{"formula": "BaIBr", "sg": "Pnma", "case": "(010) surface", "xc": "r2SCAN+rVV10", "surface energy γ [J/m^2]": 0.4}
{"formula": "beta-BaZrF₆", "case": "erbium at the barium position", "xc": "r2SCAN with HSE06 band edges", "remark": "further charges may be stable", "unpaired electron count excluding 4f shells at charge +1": 0.00, "unpaired electron count excluding 4f shells at charge 0": 1}